With r2SCAN with HSE06 band edges, we obtain for Hf on La's site in La2(SeO3)3 (space group Pnma) (in the growth that favours it most) a formation energy with the Fermi level at midgap of 2.05 eV.
Calculations on Y₆Ru₅Au (space group Immm, no. 71) with r2SCAN yield a reflection dip wavelength λ_dip of 410 nm and a reflectance at the local minimum of the reflection spectrum of 38 %.